Task: estimate the r2SCAN + SOC result for p-type transport in rhombohedral BaZn(CO3)2 [R-3, No. 148] (remark: The holes are so heavy that they may hop rather than move in bands, which the calculation assumes).
Answer: Seebeck coefficient at 900 K (doping 1e+18 per cm³) 903 μV/K, Seebeck coefficient at 900 K (doping 1e+19 per cm³) 705 μV/K, Seebeck coefficient at 900 K (doping 1e+20 per cm³) 506 μV/K and Seebeck coefficient at 900 K (doping 1e+21 per cm³) 307 μV/K

Q: What does r2SCAN+rVV10 give for monoclinic PdTeO3 [C2/m, No. 12]?
A: The electron mass (along b) is 0.63 m_e, the electron mass (at 19° from a) is 1.0 m_e and the electron mass (at 19° from the normal to the ab plane) is 5.7 m_e.

Task: estimate the HSE06 result for NASICON-type NaZr2(PO4)3.
Answer: theoretical least direct gap 6.20 eV and theoretical band gap with spin-orbit coupling 6.20 eV

Task: estimate the r2SCAN and r2SCAN+rVV10 result for tetragonal BaSr3Sb2O [I4mm, No. 107] (remark: signs depend on the cell's orientation).
Answer: electrons' part of the Pockels coefficient (r33) 1.14 pm/V, electrons' part of the Pockels coefficient (r13) -0.91 pm/V and electrons' part of the Pockels coefficient (r51) -0.98 pm/V

Q: What does r2SCAN give for Co in place of Ni at the interface of NiSi(010) on Si(001) (0.84×10¹⁴ per cm²) (remark: an idealized interface; this method failed its lab check)?
A: The segregation energy (from the interior of NiSi) is -0.08 eV and the shift of the electron barrier (doped less clean) is 0.00 eV.

Q: What does r2SCAN+U give for GdVO3 [Pc]?
A: The volume is 12.0 Å³/atom.

Task: estimate the r2SCAN+U result for triclinic CuMn2AlO6 [P1, No. 1].
Answer: density 5.15 g/cm³ and energy above competing phases 33 meV/atom

Task: estimate the r2SCAN result for Au2Zn3Sn2 [P63/mmc].
Answer: states at Fermi level with spin-orbit coupling 0.35 per eV per atom

Q: What does r2SCAN give for rhombohedral Ba3MgC4N8 [R-3m, No. 166]?
A: The hole mass (harmonic mean over directions) is 1.141 m_e.

Q: What does r2SCAN give for Ir-193 Mossbauer data on orthorhombic Rh14IrPt [Amm2, No. 38]?
A: The isomer shift against Ir metal (Ir) is 0.53 mm/s.

Q: What does r2SCAN give for tetragonal Sc2HfAl9 [P4/mmm, No. 123]?
A: The states at Fermi level with spin-orbit coupling is 0.30 per eV per atom and the cohesive energy with spin-orbit coupling is 4.33 eV/atom.

Task: estimate the r2SCAN+rVV10 with HSE06 band edges result for a film of cubic scandium oxide (110) on rhombohedral KNdTe2 (10-14) (remark: 4f levels left out).
Answer: valence offset (film less substrate) -3.14 eV and conduction offset (film less substrate) 0.956 eV

Q: What does r2SCAN+rVV10 give for elpasolite Cs2NaDyCl6?
A: The mean electron effective mass is 1.50 m_e.

Q: What does WC give for a film with its surfaces parallel to the (001) planes of Nb2Co7 (about 12 Å thick, with Cu for the outermost Co)?
A: The net magnetic moment is 0.41 μB/atom.

Task: estimate the r2SCAN result for Li3GaSiO5 [Pna21].
Answer: rms displacement along one axis at 0 K (Li) 0.080 Å, rms displacement along one axis at 0 K (Ga) 0.037 Å, rms displacement along one axis at 0 K (Si) 0.042 Å and rms displacement along one axis at 0 K (O) 0.055 Å

Q: What does PET-OMAD-S (machine-learned potential) give for orthorhombic Ga6AlPSb6 [Imm2, No. 44]?
A: The volume is 27.1 Å³/atom.